First-principles data

BaMgMoF7 (barium magnesium molybdenum fluoride) (#14) / r2SCAN+U / mean Bader charge (Ba) 1.77 e / mean Bader charge (Mg) 1.79 e / mean Bader charge (Mo) 2.17 e / mean Bader charge (F) -0.82 e
ordered LaIn0.2Ga0.8 (#123) / r²SCAN / mean Bader charge (La) 1.20 e / mean Bader charge (In) -1.12 e / mean Bader charge (Ga) -1.22 e
CoNdB5O10 (#14) / r2SCAN+U / mean Bader charge (Nd) 2.33 e / mean Bader charge (Co) 1.46 e / mean Bader charge (B) 2.43 e / mean Bader charge (O) -1.59 e
Ba2AuZn (P4/mmm) / r²SCAN / mean Bader charge (Ba) 1.14 e / mean Bader charge (Au) -1.30 e / mean Bader charge (Zn) -0.99 e
Rb2SeF6 (#164) / r²SCAN / mean Bader charge (Rb) 0.92 e / mean Bader charge (Se) 2.31 e / mean Bader charge (F) -0.69 e
Sc4Pd7Ge6 (scandium palladium germanide) (#229) / r²SCAN / mean Bader charge (Sc) 1.64 e / mean Bader charge (Pd) -0.73 e / mean Bader charge (Ge) -0.24 e
Ca2Rh3 intermetallic (#64) / r²SCAN / mean Bader charge (Ca) 1.35 e / mean Bader charge (Rh) -0.90 e
RaLa3Sc4O11(OH) (Pm) / r²SCAN / mean Bader charge (Ra) 1.58 e / mean Bader charge (La) 2.13 e / mean Bader charge (Sc) 2.07 e / mean Bader charge (O) -1.40 e / mean Bader charge (H) 0.56 e
AuCrSnSe3 (gold chromium tin selenide) (#63) / r²SCAN / mean Bader charge (Au) -0.13 e / mean Bader charge (Cr) 1.26 e / mean Bader charge (Sn) 1.03 e / mean Bader charge (Se) -0.72 e
Sr2Mg6Al intermetallic (#12) / r²SCAN / mean Bader charge (Sr) 1.23 e / mean Bader charge (Mg) 0.04 e / mean Bader charge (Al) -2.73 e
Ce3Cu4Sn4 intermetallic (#71) / r²SCAN / mean Bader charge (Ce) 1.40 e / mean Bader charge (Cu) -0.32 e / mean Bader charge (Sn) -0.73 e
LaBiO3 (lanthanum bismuth oxide) (#62) / r²SCAN / mean Bader charge (La) 2.17 e / mean Bader charge (Bi) 1.78 e / mean Bader charge (O) -1.32 e
DyPdGa2 intermetallic (#63) / r²SCAN / mean Bader charge (Dy) 1.58 e / mean Bader charge (Pd) -1.13 e / mean Bader charge (Ga) -0.22 e
HgAg2SiSe2S2 (#5) / r²SCAN / mean Bader charge (Ag) 0.40 e / mean Bader charge (Hg) 0.53 e / mean Bader charge (Si) 2.43 e / mean Bader charge (Se) -0.81 e / mean Bader charge (S) -1.07 e
Ba3Te2O9 (#194) / r²SCAN / mean Bader charge (Ba) 1.65 e / mean Bader charge (Te) 3.30 e / mean Bader charge (O) -1.29 e
Ru2Sb2O7 (#227) / r²SCAN / mean Bader charge (Ru) 1.70 e / mean Bader charge (Sb) 2.10 e / mean Bader charge (O) -1.09 e